Calculated properties

r2SCAN predicts that K3VO4·7H2O (space group P2_1) has a formation energy of -1.43 eV/atom.
rVV10 predicts that NbW2MoS8 (space group P3m1) (+1.2% uniaxial strain along [1-100]) has a density of states within about 0.4 eV of the Fermi level of 0.208 states/eV per atom, an energy relative to the unstrained cell of 1.522 meV/atom and a uniaxial stress, positive in tension of 2.166 GPa.
r2SCAN predicts that SrMgSi2P4 (space group I-4) has an elastic constant (C11) of 143 GPa, an elastic constant (C12) of 56.5 GPa, an elastic constant (C13) of 46.2 GPa, an elastic constant (C33) of 51.2 GPa, an elastic constant (C44) of 36.2 GPa and an elastic constant (C66) of 21.7 GPa.
r2SCAN+U predicts that AgMnF4 (space group I4_1md) has a magnetisation of 0.54 T.